r²SCAN+rVV10 gives orthorhombic KNaCl2 [Imma, #74] a magnetic moment per formula unit of 0.00 μB.
r²SCAN+U+rVV10 predicts that monoclinic CsFeI3 [C2/c, #15] has a total spin moment per formula unit of 0.00 μB.
r2SCAN meta-GGA gives cubic OsIr3Al4 [Im-3m, #229] a magnetic moment of 0.00 μB/formula unit.
HSE06 hybrid DFT gives cubic Nd3SnN [Pm-3m, #221] (remark: other calculations of this phase find no net moment) a total magnetic moment of 9.84 μB per formula unit.
r2SCAN meta-GGA predicts that hexagonal tungsten bronze RbW3O9 [P6/mmm, #191] has a total spin moment of 0.00 μB per formula unit.
r2SCAN meta-GGA predicts that KRhNpS3 [Cmcm] has a net magnetic moment of 0.00 μB/formula unit.
DFT-LDA gives orthorhombic MnCo2PdNi4 [Pmmm, #47] (remark: another spin order may be lower) a total magnetic moment of 6.32 μB per formula unit.
r2SCAN meta-GGA predicts that monoclinic Ni2Co2SeS7 [Pm, #6] has a net moment per formula unit of 6.0 μB.
r2SCAN meta-GGA gives Pr2FeCoSi6 [Amm2] (remark: 4f moments left out) a net moment of 0.00 μB/formula unit.
r2SCAN meta-GGA predicts that LuSbO4 [P2/c] has a magnetic moment per formula unit of 0.00 μB.
r²SCAN+rVV10 predicts that orthorhombic La8Sn4O3 [Pmm2, #25] (remark: the magnetic order is undecided) has a magnetic moment of 0.84 μB/formula unit.
r²SCAN+rVV10 predicts that tetragonal Ag2ZnGeS4 [I-42m, #121] has a total magnetic moment of 0.00 μB/formula unit.
r²SCAN+rVV10 predicts that YCoSc6Br12 [R-3] has a magnetic moment per formula unit of 0.00 μB.
r²SCAN+rVV10 gives Ba2MnAl2O6 [R-3m] (remark: another spin order may be lower) a magnetic moment of 5.00 μB per formula unit.
r2SCAN meta-GGA gives orthorhombic CaSn [Cmcm, #63] a magnetic moment per formula unit of 0.00 μB.
r²SCAN+U gives rhombohedral SrCo2(AsO4)2 [R-3, #148] a magnetic moment of 6.00 μB/formula unit.
r2SCAN meta-GGA predicts that rhombohedral Y2Fe4Co13 [R3m, #160] has a net moment m per formula unit of 32.13 μB.
HSEsol predicts that orthorhombic tungsten trioxide [Aea2, #41] has a total magnetic moment per formula unit of 0.00 μB.
r2SCAN meta-GGA predicts that ZrPtSb [Pnma] has a total spin moment of 0.00 μB/formula unit.
r²SCANh predicts that tetragonal CaAgN [I4/mmm, #139] has a magnetic moment of 0.00 μB/formula unit.
r2SCAN meta-GGA gives orthorhombic Mn3Rh13 [Amm2, #38] a total magnetic moment per formula unit of 0.00 μB.
revTPSS gives orthorhombic Ti3Re2AgCd [Cmmm, #65] a net moment m per formula unit of 0.00 μB.
AM05+U predicts that rhombohedral BaNi4O8 [R-3m, #166] (remark: other calculations of this phase find no net moment) has a total magnetic moment per formula unit of 1.98 μB.
r2SCAN meta-GGA predicts that orthorhombic Cs2IrH5 [Fmm2, #42] has a net moment per formula unit of 0.00 μB.
AM05 predicts that tetragonal Ti5Co [P4/mmm, #123] has a net magnetic moment of 0.16 μB/formula unit.
rev-vdW-DF2 gives Ba5OS4 [I4] a total magnetic moment of 0.00 μB/formula unit.
revTPSS gives tetragonal Co2CuAl [P4/mmm, #123] (remark: another spin order may be lower) a net moment m per formula unit of 1.35 μB.
r2SCAN meta-GGA predicts that Na2ZnTe2 [Ibam] has a total spin moment of 0.00 μB/formula unit.
DFT (PBE) gives Ruddlesden-Popper SrLa2Al2O7 [I4/mmm] a total magnetic moment of 0.00 μB/formula unit.
WC predicts that monoclinic CoNi2Fe3 [C2/m, #12] (remark: another spin order may be lower) has a total moment μ_tot of 10.03 μB per formula unit.
r2SCAN meta-GGA predicts that tetragonal LaIrGe [I4_1md, #109] has a net magnetic moment of 0.00 μB/formula unit.
r2SCAN meta-GGA gives cubic RhAsSe [P2_13, #198] a total spin moment per formula unit of 0.00 μB.